{"compound": "CaB5O8(OH)·H2O", "space_group": "P21/c", "method": "r2SCAN+rVV10", "bulk over shear modulus": 1.75, "longitudinal sound speed [km/s]": 6.23, "transverse sound speed [km/s]": 3.55, "mean sound speed [km/s]": 3.94, "Debye temperature [K]": 556, "minimum lattice thermal conductivity [W/(m K)]": 1.7}
{"compound": "PtTe5", "space_group": "Cmmm, No. 65", "system": "at 3 GPa", "method": "r2SCAN+rVV10", "volume [Å³ per atom]": 27.7}
{"compound": "demicheleite-(I) (bismuth sulfoiodide)", "system": "temperature: 900, bands: hse06, carriers: electrons, doping: 19", "method": "r2SCAN's bands fitted to HSE06's (with spin-orbit coupling)", "band gap of the bands used, in HSE06 with spin-orbit coupling [eV]": 1.67}
{"compound": "Pd6GaSe2", "space_group": "I4mm, No. 107", "method": "r2SCAN", "elastic constant (C11) [GPa]": 151, "elastic constant (C12) [GPa]": 104, "elastic constant (C13) [GPa]": 95.3, "elastic constant (C33) [GPa]": 160, "elastic constant (C44) [GPa]": 24.5, "elastic constant (C66) [GPa]": 50.5}
{"compound": "FrZnBr3", "space_group": "C2/m, No. 12", "method": "r2SCAN+rVV10", "energy above hull [meV/atom]": 0.0, "density [g/cm³]": 4.96, "formation energy with spin-orbit coupling [eV/atom]": -1.455}
{"compound": "InGaPAs", "space_group": "P3m1, No. 156", "system": "(10-10) biaxial strain, ε = -0.8%", "method": "PBEsol", "lowest optical phonon at the zone centre (negative if imaginary) [cm⁻¹]": 32.60}
{"compound": "CoNiRu4", "space_group": "P4/mmm, No. 123", "method": "HSE06", "volume [Å³ per atom]": 12.3}
{"compound": "Ta2MnFe", "space_group": "Fm-3m, No. 225", "method": "r2SCAN", "net moment [μB per atom]": 0.00}
{"compound": "InAlCl4", "space_group": "Pnma, No. 62", "method": "r2SCAN+rVV10", "theoretical band gap [eV]": 4.24}
{"compound": "C13H10FNO", "space_group": "P21, No. 4", "method": "r2SCAN+rVV10", "energy above hull [meV/atom]": 225, "cohesive energy [eV/atom]": 5.25, "density [g/cm³]": 1.49}
{"compound": "C24H12F8I2N6O2", "space_group": "P-1, No. 2", "method": "r2SCAN+rVV10", "field gradient Vzz (O) [×10²¹ V/m²]": 20.0, "field gradient's asymmetry (O)": 0.65, "quadrupole coupling size (O) [MHz]": 12.4, "highest NQR line (O) [MHz]": 3.47, "field gradient Vzz (I) [×10²¹ V/m²]": 133, "field gradient's asymmetry (I)": 0.11}
{"compound": "GeSeS", "space_group": "P21/c", "system": "neutral S vacancy, S-rich", "method": "r2SCAN+rVV10", "defect formation energy [eV]": 1.46}